Q: What does r²SCAN give for orthorhombic Cu2S4TaTl (Ama2, no. 40)?
A: The powder d is 16.7 pm/V, the largest d with pump and harmonic polarised alike is 25.4 pm/V and the Miller ratio is 0.134 pm/V.

Task: estimate the PBEsol+SOC result for orthorhombic AuBa2Cu (Pmc21, no. 26).
Answer: electron phonon coupling lambda 0.31, three lowest branches share of lambda 20 %, superconducting temperature 0.00 K, superconducting temperature anisotropic 0.00 K, Sommerfeld coefficient with phonon enhancement 7.6 mJ/(K² mol of formula units) and states of both spins at Fermi level 0.62 per eV per atom

Task: estimate the r²SCAN result for La3Zn2In (Cmmm).
Answer: resistivity times mean free path along worst axis 23.9 ×10⁻¹⁶ Ω m²

Task: estimate the TASK result for orthorhombic N2NbO6Sr4Ta (Amm2, no. 38) (remark: doubtful).
Answer: mean electron mass 0.34 electron masses

Task: estimate the r²SCAN shifted to the HSE06 gap result for triclinic H14NaO24P8Sc3 (P-1, no. 2).
Answer: onset of direct absorption at 1 per μm 7.27 eV, calculated onset above band gap 0.02 eV, onset of direct absorption at 10 per μm 7.42 eV, direct absorption at 589 nm 0.00 per μm and efficiency of an ideal solar cell 0.5 μm thick by direct absorption 0.0 %

Task: estimate the r²SCAN result for tetragonal AgAu2Mn (I-4m2, no. 119).
Answer: largest spin moment within a sphere 4.34 μB

Q: What does rVV10 give for a two-dimensional (2D) nanosheet of monoclinic S4SnW (Cm, no. 8) (number of layers: 2)?
A: The cleavage energy is 0.42 J/m².

Q: What does r²SCAN give for tetragonal CdCu2Sc3 (P4/mmm, no. 123)?
A: The plasma frequency is 4.87 eV, the rms Fermi velocity is 5.18 ×10⁵ m/s, the resistivity times mean free path is 10.9 ×10⁻¹⁶ Ω m², the lowest plasma frequency is 4.76 eV, the highest plasma frequency is 4.93 eV and the resistivity times mean free path along best axis is 10.7 ×10⁻¹⁶ Ω m².